Computed values

Formula & Space group & Case & Functional & Remark & Result \\
\hline
Mn$_4$PaGdSi$_4$ & No. 123 & - & DFT-r2SCAN & - & ε″ (interband, 3 eV) 12; ε″ (interband, 5 eV) 10 \\
CaIrVO6 & C2/c & - & DFT-r2SCAN & - & bulk modulus K 115 GPa \\
C & Fd-3m & Mg on C's site next to Mg on C's site & DFT-r2SCAN & Mg_C–Mg_C(+2) is lower with its parts further apart; Mg_C–Mg_C(+2) may not be converged; a lower state of Mg_C–Mg_C(+2) may be missing & (2+/2-) charge transition level above the VBM 0.99 eV \\
In$_2$Ag$_2$GeS$_6$ & No. 9 & neutral germanium monovacancy, germanium chemical potential at its upper limit & DFT-r2SCAN & - & change in total magnetization 0.0 μ_B \\
Ga$_2$Pt$_6$B & No. 225 & - & DFT-r2SCAN & - & plasma frequency 3.47 eV; v$_F$,rms 3.59 ×10⁵ m/s; product of resistivity and mean free path 18.0 ×10⁻¹⁶ Ω m² \\
β-UO$_6$S & - & - & r2SCAN shifted to the HSE06 gap & - & refractive index at 589 nm for light polarized at 4° to a 1.77; 589 nm index of refraction with vibration direction nearly normal to (001) 1.79; b-axis refractive index at 589 nm 1.83 \\
ScTaRu2 & Fm-3m & - & DFT-r2SCAN & - & electronic density of states at the Fermi level N(E$_F$) 0.099 per eV per atom \\
Pt$_3$Ca$_4$Ge & No. 25 & - & DFT-r2SCAN & - & D(E$_F$) with spin-orbit interaction 0.48 per eV per atom \\
VCaBaF$_6$ & No. 163 & - & r2SCAN + spin-orbit coupling & - & orbital contribution to the V magnetic moment with spins oriented along the c axis -0.026 μ_B; V orbital magnetic moment (spin quantization axis along [1 $\bar{1}$ 0]) -0.026 μ_B \\
CoMgB & No. 129 & - & DFT-r2SCAN & - & electronic density of states at the Fermi level N(E$_F$) 0.21 per eV per atom \\
ThBi$_3$Ba$_4$O$_{12}$ & No. 148 & without spin polarization & r2SCAN+rVV10 & - & mass per unit volume 7.87 g/cm3; cohesive energy E$_c$ 5.31 eV per atom; density of states at the Fermi level 0.234 per eV per atom \\
ZnCdSeS & No. 156 & electrons & HSE06 + spin-orbit coupling & - & (S²σ/τ)_max at T = 300 K 1.6 ×10¹⁰ W/(m K² s); (S²σ/τ)_max at T = 600 K 4.4 ×10¹⁰ W/(m K² s); (S²σ/τ)_max at T = 900 K 7.9 ×10¹⁰ W/(m K² s) \\
Al$_2$MgTe$_2$Se$_2$ & No. 5 & - & r2SCAN+rVV10 and r2SCAN & - & single-crystal elastic constant C11 73.2 GPa; single-crystal elastic constant C12 31.3 GPa; single-crystal elastic constant C13 14.3 GPa; single-crystal elastic constant C22 47.9 GPa; single-crystal elastic constant C23 29.9 GPa; single-crystal elastic constant C33 56.4 GPa \\
Ca4N2ClI & R-3m & +1.2% biaxial strain in the (11-20) plane & DFT-PBEsol & - & calculated lowest direct bandgap 2.314 eV \\
Pb2Bi2O7 & Cm & - & DFT-r2SCAN & - & electron DOS effective mass 0.53 m₀; effective density of states in the conduction band at 300 K 9.6e+18 cm^-3; gap to the next-higher conduction band 1.73 eV; hole effective mass m$_h$* 2.5 m₀; hole DOS effective mass 2.4 m₀; VB effective density of states at 300 K 9.5e+19 cm^-3 \\
Sr2Bi2Te5 & P-3m1 & - & r2SCAN+rVV10 & - & formation energy -1.02 eV per atom \\
Nb$_3$Mo$_3$AgAl & R3 & - & DFT-PBEsol & - & bulk modulus K 206 GPa \\
AmAc$_5$ & No. 65 & - & DFT-r2SCAN & - & mean Bader charge on actinium atoms 0.04 e; mean Bader charge on americium atoms -0.18 e \\
CuSn(NH3)2(OH)6 & P-1 & - & DFT-HSE06 & - & calculated smallest direct band-gap energy E$_g$,dir 4.38 eV; calculated SOC-corrected band gap 4.34 eV \\
Ge3Sn3Si2 & Cm & +1% biaxial strain in the (001) plane & DFT-r2SCAN & - & E(ε) − E(0) 1.660 meV/atom; average of the two in-plane principal stresses (tension taken as positive) 1.093 GPa \\
orthorhombic TiEu$_2$O$_5$ & - & - & DFT-r2SCAN & - & total magnetic moment per atom 1.50 μB/atom \\
MnHfAs$_2$ & No. 164 & - & DFT-r2SCAN & - & centroid of the occupied As 4p PDOS (E$_F$ = 0) -3.72 eV \\
CaYIr$_4$Ge$_4$ & P4/mmm & - & DFT-r2SCAN & - & average imaginary part of the interband relative permittivity (800–2500 nm) 17 \\
AlMn & No. 221 & +1.6% (110) biaxial strain & DFT-PBEsol & - & total magnetic moment per atom 0.93 μB/atom \\